DFT results

Hf<sub>2</sub>SnB<sub>2</sub> (space group R-3m) was studied in phonons alone in r2SCAN, at 300 K, where its mean free path of conduction electrons at room temperature with the r2SCAN meta-GGA equals 10.4 nm.